Compound	Symmetry	Case	Theory	Remark	Result
nitrogen(III) oxide	No. 19	-	HSE06+D3	-	highest Γ-point phonon frequency without LO–TO splitting (HSE06) 2018 cm-1; relative contribution of the most intense peak to the total infrared intensity at the HSE06 level 26 %; HSE06 integrated intensity of the strongest infrared band 514 km/mol per formula unit; HSE06 total integrated infrared absorption intensity per unit volume 26.58 km/mol per Å³; position of the strongest IR peak (HSE06) 1712 cm-1
La2Ni2Al	No. 65	-	DFT (r2SCAN)	-	magnitude of e²qQ/h at the Ni site 23.6 MHz; position of the highest-frequency peak in the nickel NQR spectrum 12.8 MHz; electric field gradient Vzz at Al -2.09 ×10²¹ V/m²; EFG asymmetry parameter η at the Al site 0.17; magnitude of e²qQ/h at the Al site 7.42 MHz; position of the highest-frequency peak in the aluminum NQR spectrum 2.21 MHz
ordered CuIn0.5Al0.5S2	No. 42	-	hybrid DFT (HSE06)	-	average volume per atom 19.9 Å3/atom
FeB-type thorium monosilicide	-	-	DFT (r2SCAN)	-	single-crystal elastic constant C44 11.9 GPa; single-crystal elastic constant C55 58.7 GPa; single-crystal elastic constant C66 83.2 GPa
Y3Zr4	P63/m	-	DFT (r2SCAN)	-	compression modulus 64 GPa
YSb2	No. 64	-	r2SCAN+rVV10	-	interband contribution to ε2 at 0.5 eV 43; interband contribution to ε2 at 0.75 eV 26; interband contribution to ε2 at 1 eV 23; interband contribution to ε2 at 1.25 eV 19; interband contribution to ε2 at 1.5 eV 15; interband contribution to ε2 at 2 eV 13
Cs3Bi3Te2SSe3	No. 8	-	DFT (PBEsol)	-	lowest Γ-point phonon frequency excluding acoustic modes (imaginary reported as negative) 34.34 cm-1
CuHg2AlSe4	No. 8	+2% uniaxial strain along [001], other dimensions held	DFT (r2SCAN)	-	nearest-neighbor distance averaged over all atoms 2.457 angstrom; min. Cu–1NN distance 2.367 angstrom; maximum distance from Cu to its first-shell neighbors 2.933 angstrom
NbPdGa	No. 194	-	DFT (r2SCAN)	-	phonon contribution to the basal-plane electrical resistivity at 300 K 59.21 uOhm cm; phonon-limited electrical resistivity ρc at 300 K 18.75 uOhm cm; λe-ph 0.689; average distance an electron travels between collisions at 300 K 3.208 nm
Pm-3m YZn(100) on R-3m LiCoO2(10-14)	-	-	r2SCAN+rVV10	-	shortest nearest-neighbor distance across the interface 2.18 angstrom; interfacial dipole -0.411 eV
Ta–Nb–Y–O glass (17.6 at.% Ta, 8.8 at.% Nb, 2.9 at.% Y and 70.6 at.% O)	-	-	r2SCAN+rVV10	a learned potential made the glass	ρ 6.28 g/cm3
Ca2Co2GaC	Immm	-	DFT (r2SCAN)	-	plasma energy 2.74 eV; r.m.s. Fermi speed 3.24 ×10⁵ m/s; ρ0λ product 25.2 ×10⁻¹⁶ Ω m²; ħω_p,min 0.74 eV; maximum plasma frequency 3.67 eV; ρ × λ (best axis) 16.3 ×10⁻¹⁶ Ω m²
HfGe	No. 225	-	PET-OMAD-S (machine-learned potential)	-	average volume per atom 19.3 Å3/atom
Tm3B5O12	No. 53	Mg_Tm, site 8i at 0.14 -0.0 0.31	r2SCAN with HSE06 band edges	further charges may be stable	ZPL position for electron capture by a center of charge 0 5.74 eV; E_rel (e⁻ capture at q = 0) 1.37 eV; average vibrational quantum for electron capture by a centre of charge 0 92 meV; Huang–Rhys factor (lower bound) for electron capture in the 0 charge state 14.8; classical electron capture barrier ΔEb (initial charge 0) 3.50 eV; PL band maximum ħω_max for radiative capture of a CBM electron in charge state 0 4.37 eV
BaPtAs	No. 198	-	r2SCAN+rVV10	-	lightness (L*) 70; a* coordinate in CIELAB color space 0.00; CIELAB b* 1; chroma in the CIE L*a*b* colour space 1
ScMg2Cu2	P-1	-	MACE-MPA-0 (machine-learned potential)	doubtful: the cells may differ in a second way, such as a distortion that only some of them made, so their differences needn't come from the stated change	compression modulus 59 GPa
Sr2CoFeO6	No. 65	-	r2SCAN+U	-	unscreened Drude ħω_p 2.82 eV; smallest principal Drude plasma energy ħω_p 2.60 eV; position of the lowest plasmon resonance 4.02 eV; transparency bandwidth above the plasmon resonance 0.00 eV; solar absorptance of an opaque sample 61 %; daylight transmission at 10 nm thickness 49 %
ScGaO3	No. 15	-	DFT (r2SCAN)	without LO-TO splitting	highest Γ-point phonon frequency 746 cm-1
PbHfO4	No. 65	-	DD-RSH-CAM with spin-orbit coupling	-	computed energy gap 3.48 eV
Suzuki-type Na6CdCl8	-	-	DFT (r2SCAN)	-	dimensionless Fröhlich coupling strength for electrons 3.20; electron polaron binding energy 105 meV; m*_pol (electron) 1.0 m₀; average LO phonon energy 31 meV
C18H22CoN4O16	No. 2	-	r2SCAN+rVV10	-	electric field gradient Vzz at Co 10.1 ×10²¹ V/m²; EFG asymmetry parameter η at the Co site 0.96; magnitude of e²qQ/h at the Co site 102 MHz; position of the highest-frequency peak in the cobalt NQR spectrum 19.7 MHz
Ca5Y3Se8	No. 166	-	r2SCAN+rVV10	-	spectral position of the reflectivity minimum 640 nm; reflectance at the dip 4 %
Hf–Mg–Ta–O glass (18.6 at.% Hf, 10.8 at.% Mg, 6.5 at.% Ta and 64.2 at.% O)	-	-	r2SCAN+rVV10	a learned potential made the glass	ρ 7.975 g/cm3; tensile modulus 139.686 GPa; mean cation coordination number 5.953; mean bond distance 2.068 angstrom; per-atom formation energy -3.417 eV atom⁻¹
Mg4Cu3	No. 191	-	DFT (r2SCAN)	-	mean Bader charge on copper atoms -1.23 e
Sr2Ni2Zn3	No. 12	-	DFT (r2SCAN)	-	unscreened Drude ħω_p 4.04 eV; smallest principal Drude plasma energy ħω_p 3.00 eV; position of the lowest plasmon resonance 10.84 eV; plasmonic figure of merit −ε′/ε″ at 633 nm 0.41; solar absorptance of an opaque sample 38 %; daylight transmission at 10 nm thickness 37 %
thorium(IV) oxide	No. 225	-	DFT (r2SCAN)	-	average second-order on-site IFC of Th atoms 299 N/m; average second-order on-site IFC of O atoms 151 N/m
Ti2VPt	No. 40	-	DFT (r2SCAN)	-	average volume per atom 15.2 Å3/atom
Al2V2O7	No. 15	-	r2SCAN+U	-	magnetic polarization J 0.19 T
cubic HoTl(100)/tetragonal Sr3SiO5(101) interface	-	-	r2SCAN+rVV10 with HSE06 band edges	this method failed a lab check: a barrier's change between two metals on one substrate; 4f levels left out	n-type Schottky barrier 1.42 eV; p-type Schottky barrier 4.19 eV
ordered Mg0.2Zn0.8Se0.2Te0.8	No. 160	at 2 GPa	DFT (PBEsol)	doubtful	relative permittivity εr (electronic contribution, averaged over directions) 8.081; n∞ (orientational average) 2.843
SrHgAl2Br8	No. 148	-	hybrid DFT (HSE06)	-	computed Eg^dir 4.00 eV; computed Eg (with SOC) 3.74 eV; computed Eg^dir (with SOC) 4.02 eV
MnFeO2	No. 123	-	rVV10	-	lowest Γ-point phonon frequency excluding acoustic modes (imaginary reported as negative) 82.32 cm-1